Calculated properties

Compound	Space group	Method	Result
YTi₂Fe₉	R-3m	r²SCAN+DMFT at 600 K with a fixed double counting, paramagnetic, with an assumed rate for phonons	resistivity at 600 K by DMFT 96 μΩ cm
TmMn₆GaGe₅	Cmm2	r²SCAN+DMFT at 600 K with a fixed double counting, paramagnetic, with an assumed rate for phonons	resistivity at 600 K by DMFT 216 μΩ cm; Seebeck coefficient at 600 K by DMFT -4 μV/K